| formula | symmetry | functional | remark | energy relative to the composition-weighted average of Ge₄RuP₄ and Sn₄RuP₄ in their P1 forms [meV per atom] |
|---|---|---|---|---|
| Sn₃GeRuP₄ | P1, No. 1 | MS-PBEl | doubtful: it includes the strain energy of another functional's geometry | 28.12 |